* rhodium zirconium telluride RhZrTe2 (#14): r²SCAN+rVV10 product of resistivity and electron mean free path along the least favourable axis 58.6 ×10⁻¹⁶ Ω m²
* BaIrCuZn intermetallic (#160): r²SCAN product of resistivity and electron mean free path along the least favourable axis 44.5 ×10⁻¹⁶ Ω m²
* BaSrCa2Au4 intermetallic (#166): r²SCAN product of resistivity and electron mean free path along the least favourable axis 29.1 ×10⁻¹⁶ Ω m²
* YbNi2B2C (I4/mmm): r²SCAN product of resistivity and electron mean free path along the least favourable axis 17.2 ×10⁻¹⁶ Ω m²
* Y6Ru5Zn intermetallic (#65): r²SCAN product of resistivity and electron mean free path along the least favourable axis 18.2 ×10⁻¹⁶ Ω m²
* Ti2Fe2Ir2ZnAl (#115): r²SCAN product of resistivity and electron mean free path along the least favourable axis 73.7 ×10⁻¹⁶ Ω m², transport spin polarisation 61 %
* Ni2IrSn4 intermetallic (#12): r²SCAN product of resistivity and electron mean free path along the least favourable axis 25.6 ×10⁻¹⁶ Ω m²
* Fe3Rh4Zn intermetallic (#166): r²SCAN product of resistivity and electron mean free path along the least favourable axis 27.0 ×10⁻¹⁶ Ω m², transport spin polarisation 93 %
* barium niobium sulfide BaNbS4 (#15): r²SCAN+rVV10 product of resistivity and electron mean free path along the least favourable axis 288 ×10⁻¹⁶ Ω m²
* barium calcium copper arsenide BaCaCu2As2 (#164): r²SCAN product of resistivity and electron mean free path along the least favourable axis 484 ×10⁻¹⁶ Ω m²
* yttrium tungsten boride YWB3 (#11): r²SCAN product of resistivity and electron mean free path along the least favourable axis 22.9 ×10⁻¹⁶ Ω m²
* Pd7InBi2 intermetallic (#139): r²SCAN product of resistivity and electron mean free path along the least favourable axis 24.1 ×10⁻¹⁶ Ω m²
* barium indium oxide Ba2InO4 (#139): r²SCAN product of resistivity and electron mean free path along the least favourable axis 90.4 ×10⁻¹⁶ Ω m², transport spin polarisation -100 %
* NiPdRhS4 (Imma): r²SCAN product of resistivity and electron mean free path along the least favourable axis 27.5 ×10⁻¹⁶ Ω m²
* yttrium platinum copper phosphide Y2Pt4CuP3 (#115): r²SCAN product of resistivity and electron mean free path along the least favourable axis 36.6 ×10⁻¹⁶ Ω m²
* NiIr3Sb12 (R-3): r²SCAN+rVV10 product of resistivity and electron mean free path along the least favourable axis 74.3 ×10⁻¹⁶ Ω m²